Simulation summary

r2SCAN predicts that the MnFeCo2 (001) surface in P4/mmm, #123 (outermost layer Mn, subsurface Co) has a work function of 3.83 eV. r2SCAN predicts that Pd6SnSb in P4/mmm, #123 has a formation energy of -0.43 eV per atom.